Computed values

formula; symmetry; theory; computed least direct gap [eV]
BiCl3; P63/mmc; DFT-HSE06; 4.49